compound; space group; case; functional; result
ZrTiCr2Ge2; P21/m; double counting: fixed, bands: r2scan, kelvin: 600; r²SCAN+DMFT at 600 K with a fixed double counting, paramagnetic; "paramagnet's gap by DMFT 0.0 eV; mass enhancement by DMFT 1.41; largest instantaneous local moment along one axis by DMFT 2.12 μB"
CoPd2Te2; C2, monoclinic; double counting: fixed, bands: r2scan, kelvin: 600; r²SCAN+DMFT at 600 K with a fixed double counting, paramagnetic; "paramagnet's gap by DMFT 0.0 eV; paramagnet's largest lasting local moment along one axis by DMFT 0.85 μB; largest instantaneous local moment along one axis by DMFT 1.61 μB"
ThCr2Si2C; P4/mmm, tetragonal; double counting: fixed, bands: r2scan, kelvin: 600; r²SCAN+DMFT at 600 K with a fixed double counting, paramagnetic; "paramagnet's gap by DMFT 0.0 eV; mass enhancement by DMFT 1.41; electronic heat capacity coefficient γ by DMFT, per formula unit 12.2 mJ/(mol K²); paramagnet's largest lasting local moment along one axis by DMFT 0.40 μB; largest instantaneous local moment along one axis by DMFT 1.90 μB"
NiPd7; Fm-3m; double counting: fixed, bands: r2scan, kelvin: 600; r²SCAN+DMFT at 600 K with a fixed double counting, paramagnetic; "paramagnet's gap by DMFT 0.0 eV; paramagnet's largest lasting local moment along one axis by DMFT 0.84 μB; largest instantaneous local moment along one axis by DMFT 1.03 μB"
Ca3LaNi2; C2/m, monoclinic; -; r²SCAN+DMFT at 600 K with a fixed double counting, paramagnetic; "paramagnet's gap by DMFT 0.0 eV; mass enhancement by DMFT 1.06; electronic heat capacity coefficient γ by DMFT, per formula unit 11.8 mJ/(mol K²); largest instantaneous local moment along one axis by DMFT 0.93 μB; paramagnet's largest lasting local moment along one axis by DMFT 0.04 μB"
Mn5Co6Si; Immm, orthorhombic; -; PBEsol+DMFT at 600 K with a fixed double counting, paramagnetic; "paramagnet's gap by DMFT 0.0 eV; largest instantaneous local moment along one axis by DMFT 3.53 μB; lasting local moment by DMFT 3.32 μB"
Nb3CrGaN; P2_13, cubic; double counting: fixed, bands: r2scan, kelvin: 600; r²SCAN+DMFT at 600 K with a fixed double counting, paramagnetic; "paramagnet's gap by DMFT 0.0 eV; lasting local moment by DMFT 1.78 μB; instantaneous local moment by DMFT 2.7 μB"
TaFe3Ru4; P-6m2, hexagonal; double counting: fixed, bands: r2scan, kelvin: 600; r²SCAN+DMFT at 600 K with a fixed double counting, paramagnetic; "paramagnet's gap by DMFT 0.0 eV; paramagnet's largest lasting local moment along one axis by DMFT 0.70 μB; largest instantaneous local moment along one axis by DMFT 2.00 μB"
La3Co4Ni11; Cmmm, orthorhombic; -; PBEsol+DMFT at 600 K with a fixed double counting, paramagnetic; "paramagnet's gap by DMFT 0.0 eV; mass enhancement by DMFT 2.06; electronic heat capacity coefficient γ by DMFT, per formula unit 185.6 mJ/(mol K²); largest instantaneous local moment along one axis by DMFT 1.62 μB; paramagnet's largest lasting local moment along one axis by DMFT 0.89 μB"
HfTi3; P6/mmm, hexagonal; double counting: fixed, bands: pbesol, kelvin: 600; PBEsol+DMFT at 600 K with a fixed double counting, paramagnetic; "paramagnet's gap by DMFT 0.0 eV; mass enhancement by DMFT 1.19; electronic heat capacity coefficient γ by DMFT, per formula unit 9.6 mJ/(mol K²); paramagnet's largest lasting local moment along one axis by DMFT 0.17 μB; largest instantaneous local moment along one axis by DMFT 1.68 μB"
CrVN; P4/nmm, tetragonal; double counting: following, bands: pbesol, kelvin: 600; PBEsol+DMFT at 600 K, paramagnetic; "paramagnet's gap by DMFT 0.0 eV; mass enhancement by DMFT 1.32; electronic heat capacity coefficient γ by DMFT, per formula unit 4.4 mJ/(mol K²); paramagnet's largest lasting local moment along one axis by DMFT 0.16 μB; largest instantaneous local moment along one axis by DMFT 1.94 μB"
Sc2VN3; C2/m, monoclinic; double counting: fixed, bands: pbesol, kelvin: 600; PBEsol+DMFT at 600 K with a fixed double counting, paramagnetic; "paramagnet's gap by DMFT 0.0 eV; mass enhancement by DMFT 2.18; electronic heat capacity coefficient γ by DMFT, per formula unit 18.4 mJ/(mol K²); paramagnet's largest lasting local moment along one axis by DMFT 1.02 μB; largest instantaneous local moment along one axis by DMFT 1.94 μB"
kagome Fe3Sn2; -; double counting: fixed, bands: r2scan, kelvin: 300; r²SCAN+DMFT at 300 K with a fixed double counting, paramagnetic; "paramagnet's gap by DMFT 0.0 eV; paramagnet's largest lasting local moment along one axis by DMFT 1.60 μB; largest instantaneous local moment along one axis by DMFT 2.27 μB"
VAl3C3; P6_3/mmc, hexagonal; u: 6.6, j: 0.76, double counting: fixed, bands: r2scan, kelvin: 600; r²SCAN+DMFT at 600 K with U = 6.6 eV, J = 0.76 eV and a fixed double counting, paramagnetic; "paramagnet's gap by DMFT 0.0 eV; paramagnet's largest lasting local moment along one axis by DMFT 0.98 μB; largest instantaneous local moment along one axis by DMFT 2.12 μB"
Ti8C5; R-3m, rhombohedral; -; PBEsol+DMFT at 600 K with a fixed double counting, paramagnetic; "paramagnet's gap by DMFT 0.0 eV; mass enhancement by DMFT 1.10; electronic heat capacity coefficient γ by DMFT, per formula unit 6.9 mJ/(mol K²); largest instantaneous local moment along one axis by DMFT 1.56 μB; paramagnet's largest lasting local moment along one axis by DMFT 0.10 μB"
τ-MnAl; P4/mmm; -; r²SCAN+DMFT at 600 K with a fixed double counting, paramagnetic; "paramagnet's gap by DMFT 0.0 eV; largest instantaneous local moment along one axis by DMFT 2.82 μB; paramagnet's largest lasting local moment along one axis by DMFT 2.35 μB"
Sc3Cu2Ga; P-3m1, trigonal; -; r²SCAN+DMFT at 600 K with a fixed double counting, paramagnetic; paramagnet's gap by DMFT 0.0 eV
Co3InC; Pm-3m, cubic; -; r²SCAN+DMFT at 600 K with a fixed double counting, paramagnetic; "paramagnet's gap by DMFT 0.0 eV; largest instantaneous local moment along one axis by DMFT 1.42 μB; paramagnet's largest lasting local moment along one axis by DMFT 0.26 μB"
Mo4Fe4GeSi3; Pmn21; double counting: fixed, bands: r2scan, kelvin: 600; r²SCAN+DMFT at 600 K with a fixed double counting, paramagnetic; "paramagnet's gap by DMFT 0.0 eV; paramagnet's largest lasting local moment along one axis by DMFT 0.87 μB; largest instantaneous local moment along one axis by DMFT 1.91 μB"
Mn3Te4; Cmmm, orthorhombic; double counting: fixed, bands: pbesol, kelvin: 600; PBEsol+DMFT at 600 K with a fixed double counting, paramagnetic; "paramagnet's gap by DMFT 0.0 eV; paramagnet's largest lasting local moment along one axis by DMFT 4.10 μB; largest instantaneous local moment along one axis by DMFT 4.18 μB"
Fe11Co5; Pm-3m; double counting: fixed, bands: r2scan, kelvin: 600; r²SCAN+DMFT at 600 K with a fixed double counting, paramagnetic; "paramagnet's gap by DMFT 0.0 eV; paramagnet's largest lasting local moment along one axis by DMFT 2.16 μB; largest instantaneous local moment along one axis by DMFT 2.52 μB"
Ac2CoN2; I4/mmm, tetragonal; double counting: following, bands: r2scan, kelvin: 600; r²SCAN+DMFT at 600 K, paramagnetic; "paramagnet's gap by DMFT 0.0 eV; paramagnet's largest lasting local moment along one axis by DMFT 1.13 μB; largest instantaneous local moment along one axis by DMFT 1.65 μB"
MnIr4; I4/m, tetragonal; double counting: fixed, bands: r2scan, kelvin: 600; r²SCAN+DMFT at 600 K with a fixed double counting, paramagnetic; "paramagnet's gap by DMFT 0.0 eV; paramagnet's largest lasting local moment along one axis by DMFT 1.50 μB; largest instantaneous local moment along one axis by DMFT 2.50 μB"
KNa2Sc2TiSe6; P31m, trigonal; -; PBEsol+DMFT at 600 K with a fixed double counting, paramagnetic; "paramagnet's gap by DMFT 0.0 eV; mass enhancement by DMFT 1.97; electronic heat capacity coefficient γ by DMFT, per formula unit 34.4 mJ/(mol K²); largest instantaneous local moment along one axis by DMFT 1.60 μB; paramagnet's largest lasting local moment along one axis by DMFT 0.73 μB"